OFR2 run on CeAu₄ZnGa (I4̄m2) finished: net magnetic moment μ = 0.1 μB per atom
r2SCAN run on CaCo2Si2 (P4/nmm) finished: minimum cobalt–silicon bond distance d_min = 2.27 angstrom, minimum calcium–cobalt bond distance d_min = 2.99 angstrom
r2SCAN run on RhPtSn₄ (P4/mmm) finished: density of states at the Fermi level = 0.27 per eV per atom
r²SCAN+rVV10 run on Fm-3m NbN(100) on P-4m2 InGaAs2(100) [zincblende (110)] (remark: this method failed a lab check: work of separation) finished: work of separation (WoS) = 1.07 J m⁻²
r²SCAN+rVV10 run on InSbSe (Pm) finished: net magnetic moment μ = 0.0 μB per atom
r2SCAN run on TbCu4In (F-43m) (remark: metallic, and in good metals electrons carry most of the heat) finished: bulk modulus divided by modulus of rigidity = 2.03, longitudinal wave speed cL = 4.51 km/s, shear sound velocity = 2.46 km/s, average speed of sound = 2.74 km/s, Debye temperature TD = 328 K, minimum lattice thermal conductivity κ_min = 0.85 W/mK
r2SCAN run on SrMgIr2Si (P4/nmm) finished: bare intraband plasma frequency ħω_p = 3.45 eV, lowest principal unscreened plasma frequency = 2.58 eV, lowest plasmon excitation energy = 15.31 eV, fraction of incident sunlight absorbed by an opaque specimen = 46 %, luminous transmittance T_lum for a 10 nm thin film = 23 %, spectral width of the indefinite-permittivity range = 0.00 eV
r²SCAN + spin-orbit coupling run on Ba₂Ca₂As₂O (I4/mmm), holes in the valence band (remark: The undoped crystal's own electrons and holes change the coefficient by 10 μV/K or more up to 10¹⁸ per cm³ at 900 K, and the second set's often at heavier doping and lower temperature too. Those values hang on the gap, and on giving electrons and holes the same relaxation time. r2SCAN usually makes a gap too narrow. HSE06 gives these bands a gap of 0.97 eV) finished: Seebeck coefficient α for a doping density of 1e+18/cm³ at 900 K = 310 μV/K, Seebeck coefficient α for a doping density of 1e+19/cm³ at 900 K = 366 μV/K, Seebeck coefficient α for a doping density of 1e+20/cm³ at 900 K = 196 μV/K, Seebeck coefficient α for a doping density of 1e+21/cm³ at 900 K = 101 μV/K
r2SCAN run on Hf₅Rh₆Au (Immm) finished: 11 component of the elastic stiffness tensor in Voigt notation = 267 GPa, 12 component of the elastic stiffness tensor in Voigt notation = 167 GPa, 13 component of the elastic stiffness tensor in Voigt notation = 149 GPa, 22 component of the elastic stiffness tensor in Voigt notation = 252 GPa, 23 component of the elastic stiffness tensor in Voigt notation = 173 GPa, 33 component of the elastic stiffness tensor in Voigt notation = 275 GPa
r2SCAN run on SmMgIn (P6̄2m) finished: average frequency weighted by the Sm partial VDOS = 90 cm^-1, average frequency weighted by the Mg partial VDOS = 204 cm^-1, average frequency weighted by the In partial VDOS = 106 cm^-1
r2SCAN run on Ag₂CuPtO₄ (P2/m), at 300 K finished: cubic force at classical thermal amplitudes (% of harmonic) = 15, percentage contribution of four-phonon processes to the scattering of heat-carrying phonons = 27, tunnelling contribution as a percentage of thermal conductivity = 6
rVV10 run on Pt₃SeS₃Te₂ (P3m1), +1.2% biaxial strain in the (0001) plane finished: lowest optical phonon frequency at Γ (imaginary shown as negative) = 30.65 cm^-1
HSE06 run on Ba₂La₃Ti₃NbO₁₅ (P3c1) finished: ΔEf = -3.3 eV/atom
r2SCAN run on ScTiCu₄In₂(100) (P4/mmm), outermost layer ScCu₂In, subsurface TiCu₂In and, on the other side, outermost layer TiCu₂In, subsurface ScCu₂In finished: mean specific surface energy = 1.52 J m⁻², mean direction-averaged surface stress (tensile positive) = 2.3 N/m
r²SCAN+rVV10 run on PaZrBr₅ (P2₁/m) finished: transport spin polarization = -24 %
r2SCAN run on CsErSiS4 (P212121) (remark: signs depend on the cell's orientation) finished: second-order NLO tensor element d14 = -0.70 pm/V
r2SCAN run on Pd₆AgZn₅ (Immm) finished: average Bader volume of Pd = 16.6 Å^3, average Bader volume of Ag = 15.4 Å^3, average Bader volume of Zn = 11.3 Å^3
r2SCAN run on TiSiSe (P4/nmm) finished: compression modulus = 52 GPa
LDA run on CaMgVI6 (P312), +2% biaxial strain in the (0001) plane, other dimensions held finished: highest spin magnetic moment among all atomic sites = 2.491 Bohr magnetons
HISS run on NiAgTe (P4/nmm) finished: average DOS within approximately ±0.2 eV of the Fermi level = 0.334 states/eV per atom
r²SCAN+rVV10 run on Y₅SbSe₄ (Immm) finished: compression modulus = 81 GPa
r²SCAN+rVV10 run on La₄Pd₃Bi₈ (P4̄m2) finished: La 5d projected DOS at the Fermi level (states/eV per La atom) = 0.59, La 4f projected DOS at the Fermi level (states/eV per La atom) = 0.13, Pd 4d projected DOS at the Fermi level (states/eV per Pd atom) = 0.48, Bi 6s projected DOS at the Fermi level (states/eV per Bi atom) = 0.022, Bi 6p projected DOS at the Fermi level (states/eV per Bi atom) = 0.60
r2SCAN run on Sc₂MgAu₃ (P3̄m1) finished: ρ × λ (worst axis) = 15.1 ×10⁻¹⁶ Ω m²
r²SCAN+rVV10 run on C₁₂H₂₂IPSi (P2₁) finished: computed band gap = 3.1 eV